First-principles data

crystal & symmetry & theory & result \\
\hline
YMg2Cr3S8 & R-3m & DFT-r2SCAN & shear modulus G 31.2 GPa; Young modulus 82.6 GPa; Poisson coefficient 0.32; theoretical density 3.23 g/cm^3; bulk modulus 77.7 GPa; elastic anisotropy index Aᵁ 0.72 \\
ZnSiCO & R3m & DFT-r2SCAN & shear modulus G 111 GPa; Young modulus 279 GPa \\
BaCu2O4 & P4/mnc & r²SCAN+U & shear modulus G 25 GPa; Young modulus 67 GPa \\
CaHfN2 & R-3m & DFT-r2SCAN & shear modulus G 141 GPa; Young modulus 337 GPa; Poisson coefficient 0.19; theoretical density 7.88 g/cm^3; bulk modulus 181 GPa; elastic anisotropy index Aᵁ 0.07 \\
Nb3GaSi & Cmmm & DFT-r2SCAN & shear modulus G 116 GPa; Young modulus 289 GPa \\
Ti2Rh2BiSb & Pm & DFT-r2SCAN & shear modulus G 53.4 GPa; Young modulus 143 GPa; Poisson coefficient 0.34; theoretical density 8.95 g/cm^3; bulk modulus 145 GPa; elastic anisotropy index Aᵁ 0.01 \\
BaV6O11 & Cmcm & r²SCAN+U & shear modulus G 81.9 GPa; Young modulus 215 GPa; Poisson coefficient 0.31; theoretical density 5.24 g/cm^3; bulk modulus 187 GPa; elastic anisotropy index Aᵁ 0.33 \\
MnIn12 & Im-3 & DFT-r2SCAN & shear modulus G 11.7 GPa; Young modulus 32.3 GPa; Poisson coefficient 0.38; theoretical density 7.36 g/cm^3; bulk modulus 43.3 GPa; elastic anisotropy index Aᵁ 0.00 \\
HfTiN2 & I41/amd & DFT-r2SCAN & shear modulus G 178 GPa; Young modulus 439 GPa; Poisson coefficient 0.24; theoretical density 9.91 g/cm^3; bulk modulus 279 GPa; elastic anisotropy index Aᵁ 0.24 \\
Ti2NbC2 & C2/c & DFT-r2SCAN & shear modulus G 128 GPa; Young modulus 316 GPa; Poisson coefficient 0.23; theoretical density 5.63 g/cm^3; bulk modulus 192 GPa; elastic anisotropy index Aᵁ 0.39 \\
Ba3FeN3 & P63/m & DFT-r2SCAN & shear modulus G 20.8 GPa; Young modulus 52.6 GPa; Poisson coefficient 0.27; theoretical density 5.36 g/cm^3; bulk modulus 33.6 GPa; elastic anisotropy index Aᵁ 0.52 \\
Sr5Mn5O13 & P4/m & r²SCAN+U & shear modulus G 86 GPa; Young modulus 213 GPa \\
YZr8 & I4/mmm & DFT-r2SCAN & shear modulus G 28.0 GPa; Young modulus 74.8 GPa; Poisson coefficient 0.34; theoretical density 6.26 g/cm^3; bulk modulus 76.2 GPa; elastic anisotropy index Aᵁ 1.5 \\
WMo & Imma & DFT-r2SCAN & shear modulus G 144 GPa; Young modulus 372 GPa; Poisson coefficient 0.29; theoretical density 14.7 g/cm^3; bulk modulus 297 GPa; elastic anisotropy index Aᵁ 0.10 \\
ZnVMoO4 & C2/c & r²SCAN+U & shear modulus G 57.1 GPa; Young modulus 155 GPa; Poisson coefficient 0.36; theoretical density 5.79 g/cm^3; bulk modulus 178 GPa; elastic anisotropy index Aᵁ 0.16 \\
HgCd3Te4 & P-4m2 & r²SCAN+rVV10 & shear modulus G 13.5 GPa; Young modulus 36.7 GPa; Poisson coefficient 0.36; theoretical density 6.28 g/cm^3; bulk modulus 42.8 GPa; elastic anisotropy index Aᵁ 1.1 \\
La2MgPd4Sb3 & P-4m2 & DFT-r2SCAN & shear modulus G 28.7 GPa; Young modulus 78.2 GPa; Poisson coefficient 0.36; theoretical density 8.12 g/cm^3; bulk modulus 95.5 GPa; elastic anisotropy index Aᵁ 0.44 \\
Si3(BO3)4 & I-43d & DFT-r2SCAN & shear modulus G 13 GPa; Young modulus 33 GPa \\
MnCrSbF6 & C2/c & r²SCAN+U & shear modulus G 13.1 GPa; Young modulus 36.0 GPa; Poisson coefficient 0.37; theoretical density 3.88 g/cm^3; bulk modulus 39.9 GPa; elastic anisotropy index Aᵁ 3.1 \\
Fe2Ge & P-3m1 & DFT-r2SCAN & shear modulus G 29.5 GPa; Young modulus 82.7 GPa; Poisson coefficient 0.40; theoretical density 8.29 g/cm^3; bulk modulus 142 GPa; elastic anisotropy index Aᵁ 22 \\
Sc3CoAg2 & Cmmm & DFT-r2SCAN & shear modulus G 37.4 GPa; Young modulus 98.7 GPa; Poisson coefficient 0.32; theoretical density 6.11 g/cm^3; bulk modulus 90.9 GPa; elastic anisotropy index Aᵁ 0.24 \\
LiHg2Ni4AlO8 & P2/m & r²SCAN+U & shear modulus G 35 GPa; Young modulus 97 GPa \\
TaNbTe4 & P1 & r²SCAN+D4 & shear modulus G 24 GPa; Young modulus 59 GPa \\
CaCu3Fe2Sb2O12 & Pn-3 & r²SCAN+U & shear modulus G 103 GPa; Young modulus 265 GPa \\